Simulation summary

Compound & Space group & Case & Functional & Remark & Result \\
\hline
Ba1 O6 W1 Zr1 & P3̄1c, trigonal & conduction electrons & HSE06 + SOC & - & Seebeck coefficient at 300 K and a carrier concentration of 1e+18 cm⁻³ -721 uV/K; Seebeck coefficient at 300 K and a carrier concentration of 1e+19 cm⁻³ -523 uV/K; Seebeck coefficient at 300 K and a carrier concentration of 1e+20 cm⁻³ -326 uV/K; Seebeck coefficient at 300 K and a carrier concentration of 1e+21 cm⁻³ -132 uV/K \\
R-Nb₂O₅ & C2/m, monoclinic & conduction electrons & HSE06 + SOC & - & Seebeck coefficient at 300 K and a carrier concentration of 1e+18 cm⁻³ -463 uV/K; Seebeck coefficient at 300 K and a carrier concentration of 1e+19 cm⁻³ -269 uV/K; Seebeck coefficient at 300 K and a carrier concentration of 1e+20 cm⁻³ -104 uV/K; Seebeck coefficient at 300 K and a carrier concentration of 1e+21 cm⁻³ -40 uV/K \\
Ga1 Nb1 Pt1 & F4̄3m, cubic & conduction electrons & HSE06 + SOC & - & Seebeck coefficient at 300 K and a carrier concentration of 1e+18 cm⁻³ -414 uV/K; Seebeck coefficient at 300 K and a carrier concentration of 1e+19 cm⁻³ -224 uV/K; Seebeck coefficient at 300 K and a carrier concentration of 1e+20 cm⁻³ -79 uV/K; Seebeck coefficient at 300 K and a carrier concentration of 1e+21 cm⁻³ -29 uV/K \\
Y3AgO6 & P-1 & electrons & HSE06 + SOC & - & Seebeck coefficient at 300 K and a carrier concentration of 1e+18 cm⁻³ -594 uV/K; Seebeck coefficient at 300 K and a carrier concentration of 1e+19 cm⁻³ -396 uV/K; Seebeck coefficient at 300 K and a carrier concentration of 1e+20 cm⁻³ -208 uV/K; Seebeck coefficient at 300 K and a carrier concentration of 1e+21 cm⁻³ -69 uV/K \\
As2 Ca1 O6 & P3̄1m, trigonal & conduction electrons & r2SCAN + SOC & - & Seebeck coefficient at 300 K and a carrier concentration of 1e+18 cm⁻³ -401 uV/K; Seebeck coefficient at 300 K and a carrier concentration of 1e+19 cm⁻³ -210 uV/K; Seebeck coefficient at 300 K and a carrier concentration of 1e+20 cm⁻³ -68 uV/K \\
Cu4 In1 Sc1 & F4̄3m, cubic & p-type transport & HSE06 + SOC & - & Seebeck coefficient at 300 K and a carrier concentration of 1e+18 cm⁻³ 20 uV/K; Seebeck coefficient at 300 K and a carrier concentration of 1e+19 cm⁻³ 21 uV/K; Seebeck coefficient at 300 K and a carrier concentration of 1e+20 cm⁻³ 30 uV/K; Seebeck coefficient at 300 K and a carrier concentration of 1e+21 cm⁻³ 55 uV/K \\
tetragonal LaNbO₄ & - & p-type transport & HSE06 + SOC & - & Seebeck coefficient at 300 K and a carrier concentration of 1e+18 cm⁻³ 772 uV/K; Seebeck coefficient at 300 K and a carrier concentration of 1e+19 cm⁻³ 574 uV/K; Seebeck coefficient at 300 K and a carrier concentration of 1e+20 cm⁻³ 376 uV/K; Seebeck coefficient at 300 K and a carrier concentration of 1e+21 cm⁻³ 181 uV/K \\
ordered Mg₀.₅Zn₀.₅Se & Pmn2₁, orthorhombic & conduction electrons & r2SCAN + SOC & - & Seebeck coefficient at 300 K and a carrier concentration of 1e+18 cm⁻³ -275 uV/K; Seebeck coefficient at 300 K and a carrier concentration of 1e+19 cm⁻³ -108 uV/K; Seebeck coefficient at 300 K and a carrier concentration of 1e+20 cm⁻³ -28 uV/K \\
MgSn(PO4)2 & C2/m & electrons & r2SCAN + SOC & - & Seebeck coefficient at 300 K and a carrier concentration of 1e+18 cm⁻³ -423 uV/K; Seebeck coefficient at 300 K and a carrier concentration of 1e+19 cm⁻³ -231 uV/K; Seebeck coefficient at 300 K and a carrier concentration of 1e+20 cm⁻³ -79 uV/K; Seebeck coefficient at 300 K and a carrier concentration of 1e+21 cm⁻³ -19 uV/K \\
Ca1 H2 O7 P2 & C2/c, monoclinic & p-type transport & HSE06 + SOC & The holes are so heavy that they may hop rather than move in bands, which the calculation assumes & Seebeck coefficient at 300 K and a carrier concentration of 1e+18 cm⁻³ 759 uV/K; Seebeck coefficient at 300 K and a carrier concentration of 1e+19 cm⁻³ 561 uV/K; Seebeck coefficient at 300 K and a carrier concentration of 1e+20 cm⁻³ 363 uV/K; Seebeck coefficient at 300 K and a carrier concentration of 1e+21 cm⁻³ 168 uV/K \\
As1 Te1 Y1 & Pnma, orthorhombic & p-type transport & HSE06 + SOC & - & Seebeck coefficient at 300 K and a carrier concentration of 1e+19 cm⁻³ -5 uV/K; Seebeck coefficient at 300 K and a carrier concentration of 1e+21 cm⁻³ 9 uV/K \\
O7 Si2 Sr2 Zn1 & P4̄2₁m, tetragonal & conduction electrons & HSE06 + SOC & - & Seebeck coefficient at 300 K and a carrier concentration of 1e+18 cm⁻³ -389 uV/K; Seebeck coefficient at 300 K and a carrier concentration of 1e+19 cm⁻³ -199 uV/K; Seebeck coefficient at 300 K and a carrier concentration of 1e+20 cm⁻³ -61 uV/K \\
K1 Na1 O7 S2 & P1̄, triclinic & conduction electrons & r2SCAN + SOC & - & Seebeck coefficient at 300 K and a carrier concentration of 1e+18 cm⁻³ -425 uV/K; Seebeck coefficient at 300 K and a carrier concentration of 1e+19 cm⁻³ -233 uV/K; Seebeck coefficient at 300 K and a carrier concentration of 1e+20 cm⁻³ -80 uV/K \\
P2TeO6F2 & P-3 & holes & HSE06 + SOC & - & Seebeck coefficient at 300 K and a carrier concentration of 1e+18 cm⁻³ 640 uV/K; Seebeck coefficient at 300 K and a carrier concentration of 1e+19 cm⁻³ 442 uV/K; Seebeck coefficient at 300 K and a carrier concentration of 1e+20 cm⁻³ 248 uV/K; Seebeck coefficient at 300 K and a carrier concentration of 1e+21 cm⁻³ 89 uV/K \\
H9 K2 Re1 & P6̄2m, hexagonal & p-type transport & r2SCAN + SOC & The holes are so heavy that they may hop rather than move in bands, which the calculation assumes & Seebeck coefficient at 300 K and a carrier concentration of 1e+18 cm⁻³ 721 uV/K; Seebeck coefficient at 300 K and a carrier concentration of 1e+19 cm⁻³ 522 uV/K; Seebeck coefficient at 300 K and a carrier concentration of 1e+20 cm⁻³ 324 uV/K; Seebeck coefficient at 300 K and a carrier concentration of 1e+21 cm⁻³ 126 uV/K \\
fluorite-type UN₂ & - & conduction electrons & HSE06 + SOC & - & Seebeck coefficient at 300 K and a carrier concentration of 1e+18 cm⁻³ -663 uV/K; Seebeck coefficient at 300 K and a carrier concentration of 1e+19 cm⁻³ -465 uV/K; Seebeck coefficient at 300 K and a carrier concentration of 1e+20 cm⁻³ -271 uV/K; Seebeck coefficient at 300 K and a carrier concentration of 1e+21 cm⁻³ -108 uV/K \\
Ba1 Ga2 O14 P4 & P1̄, triclinic & conduction electrons & HSE06 + SOC & - & Seebeck coefficient at 300 K and a carrier concentration of 1e+18 cm⁻³ -409 uV/K; Seebeck coefficient at 300 K and a carrier concentration of 1e+19 cm⁻³ -217 uV/K; Seebeck coefficient at 300 K and a carrier concentration of 1e+20 cm⁻³ -71 uV/K \\
B1 K2 Li1 O3 & C2, monoclinic & conduction electrons & r2SCAN + SOC & - & Seebeck coefficient at 300 K and a carrier concentration of 1e+18 cm⁻³ -414 uV/K; Seebeck coefficient at 300 K and a carrier concentration of 1e+19 cm⁻³ -223 uV/K; Seebeck coefficient at 300 K and a carrier concentration of 1e+20 cm⁻³ -74 uV/K \\
PbC10N2H8Br2 & C2/m & holes & HSE06 + SOC & - & Seebeck coefficient at 300 K and a carrier concentration of 1e+18 cm⁻³ 688 uV/K; Seebeck coefficient at 300 K and a carrier concentration of 1e+19 cm⁻³ 490 uV/K; Seebeck coefficient at 300 K and a carrier concentration of 1e+20 cm⁻³ 293 uV/K; Seebeck coefficient at 300 K and a carrier concentration of 1e+21 cm⁻³ 104 uV/K \\
Se5 Te1 & C2, monoclinic & p-type transport & r2SCAN + SOC & The undoped crystal's own electrons and holes change the coefficient by 10 μV/K or more up to 10¹⁸ per cm³ at 900 K, and the second set's often at heavier doping and lower temperature too. Those values hang on the gap, and on giving electrons and holes the same relaxation time. r2SCAN usually makes a gap too narrow. HSE06 gives these bands a gap of 1.30 eV & Seebeck coefficient at 300 K and a carrier concentration of 1e+18 cm⁻³ 578 uV/K; Seebeck coefficient at 300 K and a carrier concentration of 1e+19 cm⁻³ 384 uV/K; Seebeck coefficient at 300 K and a carrier concentration of 1e+20 cm⁻³ 210 uV/K; Seebeck coefficient at 300 K and a carrier concentration of 1e+21 cm⁻³ 55 uV/K \\
La3SiN4F & Pnma & electrons & HSE06 + SOC & - & Seebeck coefficient at 300 K and a carrier concentration of 1e+18 cm⁻³ -505 uV/K; Seebeck coefficient at 300 K and a carrier concentration of 1e+19 cm⁻³ -309 uV/K; Seebeck coefficient at 300 K and a carrier concentration of 1e+20 cm⁻³ -135 uV/K; Seebeck coefficient at 300 K and a carrier concentration of 1e+21 cm⁻³ -31 uV/K \\
Sn5O6 & P21/c & holes & HSE06 + SOC & - & Seebeck coefficient at 300 K and a carrier concentration of 1e+18 cm⁻³ 558 uV/K; Seebeck coefficient at 300 K and a carrier concentration of 1e+19 cm⁻³ 362 uV/K; Seebeck coefficient at 300 K and a carrier concentration of 1e+20 cm⁻³ 184 uV/K; Seebeck coefficient at 300 K and a carrier concentration of 1e+21 cm⁻³ 56 uV/K \\
LBO (LiB₃O₅) & - & conduction electrons & r2SCAN + SOC & - & Seebeck coefficient at 300 K and a carrier concentration of 1e+18 cm⁻³ -491 uV/K; Seebeck coefficient at 300 K and a carrier concentration of 1e+19 cm⁻³ -300 uV/K; Seebeck coefficient at 300 K and a carrier concentration of 1e+20 cm⁻³ -162 uV/K; Seebeck coefficient at 300 K and a carrier concentration of 1e+21 cm⁻³ -96 uV/K \\
BaH2 & Pnma & holes & HSE06 + SOC & - & Seebeck coefficient at 300 K and a carrier concentration of 1e+18 cm⁻³ 607 uV/K; Seebeck coefficient at 300 K and a carrier concentration of 1e+19 cm⁻³ 409 uV/K; Seebeck coefficient at 300 K and a carrier concentration of 1e+20 cm⁻³ 214 uV/K; Seebeck coefficient at 300 K and a carrier concentration of 1e+21 cm⁻³ 57 uV/K \\
As4 Ca3 Cu2 Zn2 & P3̄m1, trigonal & p-type transport & r2SCAN + SOC & The undoped crystal's own electrons and holes change the coefficient by 10 μV/K or more up to 10¹⁸ per cm³ at 300 K, up to 10¹⁹ at 600 K and up to 10²⁰ at 900 K, and the second set's often at heavier doping and lower temperature too. Those values hang on the gap, and on giving electrons and holes the same relaxation time. r2SCAN usually makes a gap too narrow. HSE06 gives these bands a gap of 0.61 eV & Seebeck coefficient at 300 K and a carrier concentration of 1e+18 cm⁻³ 302 uV/K; Seebeck coefficient at 300 K and a carrier concentration of 1e+19 cm⁻³ 190 uV/K; Seebeck coefficient at 300 K and a carrier concentration of 1e+20 cm⁻³ 69 uV/K \\
Ag1 P1 Sr1 & P6₃/mmc, hexagonal & p-type transport & HSE06 + SOC & - & Seebeck coefficient at 300 K and a carrier concentration of 1e+18 cm⁻³ 378 uV/K; Seebeck coefficient at 300 K and a carrier concentration of 1e+19 cm⁻³ 192 uV/K; Seebeck coefficient at 300 K and a carrier concentration of 1e+20 cm⁻³ 59 uV/K \\
O6 Pd1 Sr4 & R3̄c, rhombohedral & p-type transport & r2SCAN + SOC & - & Seebeck coefficient at 300 K and a carrier concentration of 1e+18 cm⁻³ 590 uV/K; Seebeck coefficient at 300 K and a carrier concentration of 1e+19 cm⁻³ 394 uV/K; Seebeck coefficient at 300 K and a carrier concentration of 1e+20 cm⁻³ 214 uV/K; Seebeck coefficient at 300 K and a carrier concentration of 1e+21 cm⁻³ 101 uV/K \\
Mg1 O4 Se1 & Pnma, orthorhombic & conduction electrons & HSE06 + SOC & - & Seebeck coefficient at 300 K and a carrier concentration of 1e+18 cm⁻³ -411 uV/K; Seebeck coefficient at 300 K and a carrier concentration of 1e+19 cm⁻³ -220 uV/K; Seebeck coefficient at 300 K and a carrier concentration of 1e+20 cm⁻³ -71 uV/K \\
Ba1 Cu1 La1 S1 Se2 & Cmcm, orthorhombic & p-type transport & r2SCAN + SOC & - & Seebeck coefficient at 300 K and a carrier concentration of 1e+18 cm⁻³ 537 uV/K; Seebeck coefficient at 300 K and a carrier concentration of 1e+19 cm⁻³ 344 uV/K; Seebeck coefficient at 300 K and a carrier concentration of 1e+20 cm⁻³ 178 uV/K; Seebeck coefficient at 300 K and a carrier concentration of 1e+21 cm⁻³ 76 uV/K \\
HfTiO4 & P21212 & holes & HSE06 + SOC & - & Seebeck coefficient at 300 K and a carrier concentration of 1e+18 cm⁻³ 663 uV/K; Seebeck coefficient at 300 K and a carrier concentration of 1e+19 cm⁻³ 466 uV/K; Seebeck coefficient at 300 K and a carrier concentration of 1e+20 cm⁻³ 280 uV/K; Seebeck coefficient at 300 K and a carrier concentration of 1e+21 cm⁻³ 130 uV/K \\
Al2 Be1 N4 Si1 & I4̄2m, tetragonal & p-type transport & r2SCAN + SOC & - & Seebeck coefficient at 300 K and a carrier concentration of 1e+18 cm⁻³ 743 uV/K; Seebeck coefficient at 300 K and a carrier concentration of 1e+19 cm⁻³ 544 uV/K; Seebeck coefficient at 300 K and a carrier concentration of 1e+20 cm⁻³ 347 uV/K; Seebeck coefficient at 300 K and a carrier concentration of 1e+21 cm⁻³ 160 uV/K \\
As1 Cu1 In2 S2 & I4̄m2, tetragonal & conduction electrons & r2SCAN + SOC & The undoped crystal's own electrons and holes change the coefficient by 10 μV/K or more up to 10¹⁸ per cm³ at 300 K, up to 10¹⁹ at 600 K and up to 10¹⁹ at 900 K, and the second set's often at heavier doping and lower temperature too. Those values hang on the overlap, and on giving electrons and holes the same relaxation time. r2SCAN can close a real gap & Seebeck coefficient at 300 K and a carrier concentration of 1e+19 cm⁻³ -55 uV/K \\